{"formula": "MnFe₂NiN", "sg": "P4/mmm", "xc": "r²SCAN with spin–orbit coupling", "spin magnetisation [T]": 2.04}
{"formula": "MnCo₄In", "sg": "F-43m", "xc": "r²SCAN with spin–orbit coupling", "spin magnetisation [T]": 1.59}
{"formula": "WFeNi14", "sg": "P4/mmm", "xc": "r²SCAN with spin–orbit coupling", "spin magnetisation [T]": 0.71}
{"formula": "CoTi₄S₈", "sg": "C2/m", "xc": "r²SCAN with spin–orbit coupling", "spin magnetisation [T]": 0.07}
{"formula": "BaCaVF₆", "sg": "P-31c", "xc": "r²SCAN with spin–orbit coupling", "spin magnetisation [T]": 0.22}
{"formula": "Co₅Ni₇", "sg": "Cmmm", "xc": "r²SCAN with spin–orbit coupling", "spin magnetisation [T]": 1.30}
{"formula": "Zr2Fe3Co", "sg": "R-3m", "xc": "r²SCAN with spin–orbit coupling", "spin magnetisation [T]": 0.92}
{"formula": "Ni9InAl2", "sg": "P4/mmm", "xc": "r²SCAN with spin–orbit coupling", "spin magnetisation [T]": 0.23}
{"formula": "MnZrSe4", "sg": "C2/m", "xc": "r²SCAN with spin–orbit coupling", "spin magnetisation [T]": 0.25}
{"formula": "TiCoNi", "sg": "P-3m1", "xc": "r²SCAN with spin–orbit coupling", "spin magnetisation [T]": 0.36}
{"formula": "Co₃Pt₂", "sg": "Fdd2", "xc": "r²SCAN with spin–orbit coupling", "spin magnetisation [T]": 1.23}
{"formula": "Co₄RhPd", "sg": "F-43m", "xc": "r²SCAN with spin–orbit coupling", "spin magnetisation [T]": 1.44}
{"formula": "Fe(NO₃)₃·5H₂O", "sg": "P-1", "xc": "r²SCAN with spin–orbit coupling", "spin magnetisation [T]": 0.23}
{"formula": "Co₂PdPt", "sg": "Cmmm", "xc": "r²SCAN with spin–orbit coupling", "spin magnetisation [T]": 1.07}